ScVSi (Pnma) was studied in DFT-r2SCAN, where its mean Bader charge (Sc) equals 1.50 e, its mean Bader charge (V) equals 0.48 e and its mean Bader charge (Si) equals -1.98 e.
Within DFT-r2SCAN, La2NiRhSi4 (#38) is found to have an elastic constant (C44) of 88.2 GPa, an elastic constant (C55) of 66.6 GPa and an elastic constant (C66) of 46.5 GPa.
Fe2CoNi8 (#12) was studied in r²SCAN + spin-orbit coupling, where its orbital moments (spins along b, Co) equals 0.079 μB.
Hf2Ru6C (Fm-3m) was studied in DFT-PBEsol, where its volume equals 13.8 Å³/atom.
Within DFT-r2SCAN, the (11-20) surface of Sr9Lu3ScGa2O18 (P-3c1) is found to have a surface ionization energy of 3.43 eV.
P63/mcm Ta5N6(0001) on P-3m1 La2O3(0001) was studied in r²SCAN+rVV10 (remark: this method failed a lab check: work of separation), where its work of separation equals 1.54 J/m².
Within an optimally tuned hybrid (PBE-based, with a spin-orbit correction), Zn3InAlO6 (R3m) is found to have a calculated excess of the least direct gap over the band gap, by the optimally tuned hybrid of 0.00 eV.
Within DFT-r2SCAN, Ti4SnSb2 (#122) is found to have a volume of 19.7 Å³/atom.
Within DFT-r2SCAN, Y2NiPt3Si4 (#115) is found to have a resistivity times mean free path along worst axis of 20.5 ×10⁻¹⁶ Ω m².
Within r²SCAN+D3(BJ)-ATM, a neutral Hf vacancy (next to 3 C and 1 N) in Hf2CN (R3m) (28-atom cell, from the pure elements) is found to have a formation energy of 5.68 eV.
Electrons in Al2GeO (I-42d) was studied in r²SCAN + spin-orbit coupling (remark: The undoped crystal's own electrons and holes change the coefficient by 10 μV/K or more up to 10²⁰ per cm³ at 300 K, up to 10²⁰ at 600 K and up to 10²⁰ at 900 K, and the second set's often at heavier doping and lower temperature too. Those values, of which some even have their sign reversed, hang on the overlap, and on giving electrons and holes the same relaxation time. r2SCAN can close a real gap. HSE06 gives these bands no gap), where its Seebeck coefficient at 300 K (doping 1e+18 per cm³) equals 10 μV/K, its Seebeck coefficient at 300 K (doping 1e+19 per cm³) equals 10 μV/K, its Seebeck coefficient at 300 K (doping 1e+20 per cm³) equals 6 μV/K and its Seebeck coefficient at 300 K (doping 1e+21 per cm³) equals -15 μV/K.
Within r²SCAN with HSE06 band edges, an As atom occupying a Se lattice site (AsSe) in pyrite-type MgSe2 (Δμ at the growth limit of lowest defect ΔHf) is found to have a formation energy with Fermi level at valence band top (charge -1) of 3.01 eV.
Within DFT-r2SCAN, BiTi8O7 (#65) is found to have a volume of 12.4 Å³/atom.
Within DFT-PBEsol, YRh3Al2 (#191) is found to have a density of states within about 0.2 eV of the Fermi level of 0.578 states/eV per atom, a shear modulus (Hill average) of 83.60 GPa, a Young's modulus (Hill average) of 213.3 GPa, an elastic constant C11 of 263.9 GPa, an elastic constant C12 of 83.86 GPa and an elastic constant C13 of 112.2 GPa.
Within HSEsol, of the electrons alone, at long wavelengths, MgIn4Se7 (#5) is found to have a birefringence of 0.044 and a refractive index of 2.498.
AgCuGa2Se4 (#82) was studied in DFT-r2SCAN (remark: without LO-TO splitting), where its highest zone-center phonon equals 248 cm-1.